Calculated properties

| Compound | Symmetry | System | Theory | Remark | Result |
|---|---|---|---|---|---|
| AgPt₃Ni₂ | P4/mmm | - | r²SCAN | - | 3d-projected electron count per Ni site in the occupied bands 8.7; centre of gravity of the occupied Ni 3d states with respect to the Fermi energy -2.19 eV; 5d-projected electron count per Pt site in the occupied bands 9.1; centre of gravity of the occupied Pt 5d states with respect to the Fermi energy -3.34 eV; 4d-projected electron count per Ag site in the occupied bands 9.8; centre of gravity of the occupied Ag 4d states with respect to the Fermi energy -4.49 eV |
| Hg₄Cd₂MgTe₇ | P1 | - | HSE | - | computed width of the largest electronic gap close to E_F 0.733 eV; computed HOMO-LUMO energy gap ΔE_HL 0.733 eV |
| SmYGeBr2 | P3m1 | - | r²SCAN+rVV10 | 4f levels left out | energy above hull (E_hull) 2 meV per atom; ρ_calc 5.31 g/cm³ |
| AgCuRu₂Mg₄ | P4/mmm | m/n superlattice, m = 2, n = 2 | GGA-PBEsol | - | computed VBM–CBM gap 0.00 eV |
| GaInSc₂N₄ | R3m | - | vdW-DF3-opt1 | - | average volume per atom 11.1 Å3/atom |
| YbRb₂I₄ | I4/mmm | - | r²SCAN+rVV10 | - | principal component of the electric field gradient at the rubidium site -1.58 ×10²¹ V/m²; η_Q(Rb) 0.00; modulus of the rubidium nuclear quadrupole coupling e²Qq/h 5.11 MHz; Rb NQR frequency ν_NQR (highest line) 2.55 MHz; principal component of the electric field gradient at the ytterbium site -4.21 ×10²¹ V/m²; η_Q(Yb) 0.00 |
| In₄Cu₄Se₇S | Imm2 | -3.6% strain along [010], no Poisson relaxation | SG4 | - | E(ε) − E(0) 10.49 meV per atom; applied uniaxial stress (σ > 0 for tension) -3.903 GPa |
| W₂Sr₃O₉ | R3̄m | - | LDA | - | heat of formation -3.15 eV atom⁻¹ |
| Ti₃Si | I4̄ | - | r²SCAN | - | average volume per atom 16.3 Å3/atom |
| WLaSrKO₆ | P4₂/nnm | - | r²SCAN | - | average volume per atom 15.1 Å3/atom |
| YZrCu | Cmcm | - | r²SCAN | - | closest Cu–Cu contact distance 2.66 angstrom; NN Y–Cu separation 2.93 angstrom; NN Zr–Cu separation 2.98 angstrom |
| Al₃Au₄Y₂ | Cmce | - | r²SCAN | - | DOS at E_F 0.34 per eV per atom |
| Ag(C₄H₄N₂)(NO₂) | C2/c | - | r²SCAN+SOC | - | Seebeck coefficient at zero doping and T = 900 K -440 uV/K |
| GaCo₄Y₂Ge₃ | P4̄m2 | - | r²SCAN | - | resistivity–mean free path product along the worst axis 28.8 ×10⁻¹⁶ Ω m² |
| RuNb₃CN₂ | Imm2 | - | r²SCAN | - | ρ_calc 8.481 g/cm³; avg. NN distance r_NN 2.109 angstrom; a-axis length 4.334 angstrom; unit cell dimension b 4.433 angstrom; cell parameter along the c axis 8.558 angstrom; mean distance between the ruthenium site and the 4 closest atoms 2.175 angstrom |